First-principles data

Formula	Space group	Method	Result
Sc8C3P2	C2/m, No. 12	r2SCAN	average Bader volume per Sc atom 13.4 Å^3; average Bader volume per C atom 20.6 Å^3; average Bader volume per P atom 36.7 Å^3
NiRu2Ir2	C2/c, No. 15	r2SCAN	average Bader volume per Ni atom 9.9 Å^3; average Bader volume per Ru atom 13.1 Å^3; average Bader volume per Ir atom 15.2 Å^3
Fe2Al5	P6_3/mmc, No. 194	r2SCAN	average Bader volume per Fe atom 25.4 Å^3; average Bader volume per Al atom 9.3 Å^3
K3Ag2CrF9	P-3m1	r2SCAN+U	average Bader volume per K atom 20.3 Å^3; average Bader volume per Ag atom 15.8 Å^3; average Bader volume per Cr atom 7.4 Å^3; average Bader volume per F atom 15.0 Å^3
nickel digermanide	Cmce, No. 64	r2SCAN	average Bader volume per Ni atom 12.1 Å^3; average Bader volume per Ge atom 16.2 Å^3
SbTeAt	C2/m, No. 12	r2SCAN+rVV10	average Bader volume per Sb atom 26.6 Å^3; average Bader volume per Te atom 37.9 Å^3; average Bader volume per At atom 46.2 Å^3
Ga2TeSeS	Cc, No. 9	r2SCAN+rVV10	average Bader volume per Ga atom 15.0 Å^3; average Bader volume per Te atom 38.6 Å^3; average Bader volume per Se atom 34.8 Å^3; average Bader volume per S atom 29.0 Å^3
AgCrF6	P-1, No. 2	r2SCAN+U	average Bader volume per Ag atom 15.2 Å^3; average Bader volume per Cr atom 6.3 Å^3; average Bader volume per F atom 13.6 Å^3
Ti3Pd2Zn	Pmmm, No. 47	r2SCAN	average Bader volume per Ti atom 11.3 Å^3; average Bader volume per Pd atom 20.6 Å^3; average Bader volume per Zn atom 17.3 Å^3
Au6In	R-3, No. 148	r2SCAN	average Bader volume per Au atom 18.5 Å^3; average Bader volume per In atom 16.5 Å^3
CaIr2As2	P3221	r2SCAN	average Bader volume per Ca atom 14.4 Å^3; average Bader volume per Ir atom 23.4 Å^3; average Bader volume per As atom 19.2 Å^3
SrCd	Pm-3m, No. 221	r2SCAN	average Bader volume per Sr atom 22.7 Å^3; average Bader volume per Cd atom 43.3 Å^3
BaAg2Al3	C2/m, No. 12	r2SCAN	average Bader volume per Ba atom 29.4 Å^3; average Bader volume per Ag atom 30.2 Å^3; average Bader volume per Al atom 15.7 Å^3
Nd8CoGa3	P6_3mc, No. 186	r2SCAN	average Bader volume per Nd atom 25.0 Å^3; average Bader volume per Co atom 28.1 Å^3; average Bader volume per Ga atom 34.7 Å^3
CaNiGa	P4/nmm, No. 129	r2SCAN	average Bader volume per Ca atom 15.5 Å^3; average Bader volume per Ni atom 16.6 Å^3; average Bader volume per Ga atom 27.5 Å^3
C9H16B10O	P-1, No. 2	r2SCAN+rVV10	average Bader volume per C atom 10.0 Å^3; average Bader volume per H atom 9.4 Å^3; average Bader volume per B atom 5.9 Å^3; average Bader volume per O atom 15.3 Å^3
Sc4CCl5	C2/m	r2SCAN	average Bader volume per Sc atom 10.8 Å^3; average Bader volume per C atom 18.8 Å^3; average Bader volume per Cl atom 27.1 Å^3
CaAg(SO4)2	P-1, No. 2	r2SCAN	average Bader volume per Ag atom 18.4 Å^3; average Bader volume per Ca atom 12.1 Å^3; average Bader volume per S atom 3.4 Å^3; average Bader volume per O atom 14.9 Å^3
NaAgCaCl4	Imma, No. 74	r2SCAN+rVV10	average Bader volume per Na atom 8.8 Å^3; average Bader volume per Ag atom 24.3 Å^3; average Bader volume per Ca atom 13.1 Å^3; average Bader volume per Cl atom 33.0 Å^3
YSn3	Amm2	r2SCAN	average Bader volume per Y atom 17.4 Å^3; average Bader volume per Sn atom 30.2 Å^3
FePd6Au2	C2/m, No. 12	r2SCAN	average Bader volume per Fe atom 10.8 Å^3; average Bader volume per Pd atom 15.3 Å^3; average Bader volume per Au atom 17.4 Å^3
YRhH3	Cmcm	r2SCAN	average Bader volume per Y atom 13.6 Å^3; average Bader volume per Rh atom 19.2 Å^3; average Bader volume per H atom 5.8 Å^3
Ba2Pd6AuGe	C2/m	r2SCAN	average Bader volume per Ba atom 26.2 Å^3; average Bader volume per Pd atom 21.2 Å^3; average Bader volume per Au atom 25.2 Å^3; average Bader volume per Ge atom 16.6 Å^3
La3Ru2Ga9	Immm	r2SCAN	average Bader volume per La atom 21.5 Å^3; average Bader volume per Ru atom 20.0 Å^3; average Bader volume per Ga atom 18.3 Å^3
C10H12Br4O	P2_1, No. 4	r2SCAN+rVV10	average Bader volume per C atom 8.0 Å^3; average Bader volume per H atom 6.1 Å^3; average Bader volume per O atom 15.5 Å^3; average Bader volume per Br atom 34.7 Å^3
AgTi2S4	C2/m, No. 12	r2SCAN	average Bader volume per Ag atom 18.0 Å^3; average Bader volume per Ti atom 9.0 Å^3; average Bader volume per S atom 24.4 Å^3
La2ScZrPt2	Ibam, No. 72	r2SCAN	average Bader volume per La atom 26.5 Å^3; average Bader volume per Sc atom 11.8 Å^3; average Bader volume per Zr atom 15.7 Å^3; average Bader volume per Pt atom 36.0 Å^3
Cs3Mo4O4(PO4)3	P1	r2SCAN+U	average Bader volume per Cs atom 38.4 Å^3; average Bader volume per Mo atom 12.0 Å^3; average Bader volume per P atom 2.9 Å^3; average Bader volume per O atom 16.2 Å^3
LaNiCu2Ga	Imm2	r2SCAN	average Bader volume per La atom 21.3 Å^3; average Bader volume per Ni atom 16.2 Å^3; average Bader volume per Cu atom 15.8 Å^3; average Bader volume per Ga atom 16.7 Å^3
TaMo3	Immm, No. 71	r2SCAN	average Bader volume per Ta atom 15.1 Å^3; average Bader volume per Mo atom 16.5 Å^3
Sr3SbAs	P21/c	r2SCAN+rVV10	average Bader volume per Sr atom 22.7 Å^3; average Bader volume per Sb atom 58.9 Å^3; average Bader volume per As atom 48.6 Å^3
BaZn(CO3)F2	P6_3/m, No. 176	r2SCAN	average Bader volume per Ba atom 22.8 Å^3; average Bader volume per Zn atom 9.1 Å^3; average Bader volume per C atom 2.8 Å^3; average Bader volume per O atom 12.6 Å^3; average Bader volume per F atom 13.8 Å^3